Computed values

Crystal	Space group	Case	Method	Remark	Result
fergusonite LaNbO4	C2/c	Al substituting for Nb, 1 in 4	optB86b-vdW	-	total spin moment per cell 2 μ_B; largest atomic spin magnetic moment 0.492 μ_B
monoclinic sodium hexafluorovanadate(III)	-	Mg substituting for vanadium, sublattice concentration 1/4	DFT (PBEsol)	-	total spin moment per cell 5 μ_B; largest atomic spin magnetic moment 1.370 μ_B
germanium carbide	P3m1	Sb substituting for Ge (site 5 of 5), x_Sb = 20%	MS2	-	total spin moment per cell 1 μ_B; largest atomic spin magnetic moment 0.249 μ_B
BaVSnF6	P1	neutral F vacancy (site 5 of 6), 27-atom supercell	vdW-DF2	-	total spin moment per cell 8 μ_B; largest atomic spin magnetic moment 2.333 μ_B
Cs2PtP2	C2/c	C substituting for P, 1 in 12	r2SCAN meta-GGA	-	total spin moment per cell 0.999 μ_B; largest atomic spin magnetic moment 0.168 μ_B
cesium octahydridotriborate	Cmcm	Si substituting for B (5-fold site), sublattice concentration 1/18	DFT-LDA	-	total spin moment per cell 1 μ_B; largest atomic spin magnetic moment 0.154 μ_B
chalcopyrite cadmium tin diarsenide	-	Mo substituting for Sn, sublattice concentration 1/8	r2SCAN+rVV10	-	total spin moment per cell 2 μ_B; largest atomic spin magnetic moment 1.385 μ_B
Pb3SnS4	Amm2	neutral Sn-on-S antisite (next to 3 Pb and 2 Sn), 24-atom cell	r2SCAN+rVV10	-	total spin moment per cell 1.925 μ_B; largest atomic spin magnetic moment 0.341 μ_B
Y2VO5	C2/c	S substituting for O (site 2 of 5), sublattice concentration 1/20	r2SCAN meta-GGA	-	total spin moment per cell 4 μ_B; largest atomic spin magnetic moment 0.751 μ_B
wolframite-type magnesium wolframate	P2/c	Co substituting for Mg, sublattice concentration 1/8	DFT (PBEsol)	-	total spin moment per cell 3 μ_B; largest atomic spin magnetic moment 2.482 μ_B
w-aluminium nitride	-	Na substituting for Al, sublattice concentration 1/24	r2SCAN meta-GGA	-	total spin moment per cell 2 μ_B; largest atomic spin magnetic moment 0.467 μ_B
copper selenophosphate	Pmn2_1	Mo substituting for P, sublattice concentration 1/4	r2SCAN meta-GGA	-	total spin moment per cell 1 μ_B; largest atomic spin magnetic moment 0.856 μ_B
Sr4HfO6	R-3c	neutral Sr vacancy (8-fold site), 44-atom supercell	r2SCAN meta-GGA	-	total spin moment per cell 2 μ_B; largest atomic spin magnetic moment 0.483 μ_B
MgBi2O6	P42/mnm	Sc substituting for Bi, 1 in 8	r2SCAN+rVV10	doubtful: the moment doesn't fit the electron count, so bands are partly filled on this k-mesh	total spin moment per cell 0.667 μ_B; largest atomic spin magnetic moment 0.434 μ_B
InGaAlN3	P6_3mc	neutral N vacancy (next to 1 Ga and 3 In), 48-atom supercell	DFT (PBEsol)	doubtful	total spin moment per cell 0.375 μ_B; largest atomic spin magnetic moment 0.018 μ_B
BaMnFeP2	I-4m2	Cl substituting for P, sublattice concentration 1/10	DFT (PBEsol)	doubtful	total spin moment per cell 2.032 μ_B
scheelite-type LuVO4	I41/a	Ti substituting for V, 1 in 4	DFT (PBEsol)	-	total spin moment per cell 1 μ_B; largest atomic spin magnetic moment 0.125 μ_B
TlHgAsS3	Cmce	Au substituting for Hg, sublattice concentration 1/4	DFT (PBEsol)	doubtful	total spin moment per cell 0.094 μ_B; largest atomic spin magnetic moment 0.023 μ_B
AgBiCr2O8	I-4	vanadium substituting for Cr (site 1 of 2), sublattice concentration 1/8	DFT (PBEsol)	-	total spin moment per cell 1 μ_B; largest atomic spin magnetic moment 0.165 μ_B
RbK4CuO2Se	P4/mmm	Ba substituting for Rb, sublattice concentration 1/4	DFT (PBEsol)	doubtful	total spin moment per cell 0.249 μ_B; largest atomic spin magnetic moment 0.004 μ_B
petedunnite (CaZnSi2O6)	-	Ga substituting for Si, sublattice concentration 1/8	r2SCAN+rVV10	-	total spin moment per cell 1 μ_B; largest atomic spin magnetic moment 0.345 μ_B
pyrochlore gadolinium zirconate	-	P substituting for O (next to 4 Gd), sublattice concentration 1/28	r2SCAN meta-GGA	-	total spin moment per cell 57 μ_B; largest atomic spin magnetic moment 6.921 μ_B
ordered Mg0.5Cd0.25Hg0.25Te	Amm2	neutral Mg vacancy, 32-atom supercell	r2SCAN meta-GGA	doubtful: the moment doesn't fit the electron count, so bands are partly filled on this k-mesh	total spin moment per cell 1.538 μ_B; largest atomic spin magnetic moment 0.203 μ_B
Na2AgTlCl6	R3	Pb substituting for Tl, sublattice concentration 1/4	DD-r2SCANH	doubtful	total spin moment per cell 1 μ_B
KIBr2	R-3m	Se substituting for Br, sublattice concentration 1/14	HLE16	-	total spin moment per cell 1.003 μ_B; largest atomic spin magnetic moment 0.461 μ_B
GaAl2As3	Pm	neutral As vacancy (site 1 of 6), 24-atom supercell	PBEsol+D3	doubtful	total spin moment per cell 0.247 μ_B; largest atomic spin magnetic moment 0.051 μ_B
Li2TiF6	P-31m	neutral Li vacancy, 27-atom cell	DFT (PBEsol)	-	total spin moment per cell 1 μ_B; largest atomic spin magnetic moment 0.153 μ_B
β-trigermanium tetranitride	-	Fe substituting for Ge, sublattice concentration 1/18	r2SCAN+rVV10	-	total spin moment per cell 4 μ_B; largest atomic spin magnetic moment 3.059 μ_B
Ga3Al2BAs6	P3m1	neutral As vacancy (site 2 of 6), 48-atom supercell	HSE06 hybrid DFT	-	total spin moment per cell 1 μ_B; largest atomic spin magnetic moment 0.055 μ_B
CdZn5SSe5	P3m1	Ga substituting for Zn (site 1 of 5), sublattice concentration 1/15	DD-r2SCANH	doubtful	total spin moment per cell 0.500 μ_B; largest atomic spin magnetic moment 0.151 μ_B
K4Ta3BiO12	Im-3m	neutral Ta vacancy, 40-atom supercell	r2SCAN meta-GGA	doubtful: the moment doesn't fit the electron count, so bands are partly filled on this k-mesh	total spin moment per cell 4.778 μ_B; largest atomic spin magnetic moment 0.612 μ_B
post-perovskite sodium trifluorozincate	Cmcm	neutral interstitial H atom, 30-atom supercell	HSE06 hybrid DFT	doubtful	total spin moment per cell 0.000 μ_B; largest atomic spin magnetic moment 0.000 μ_B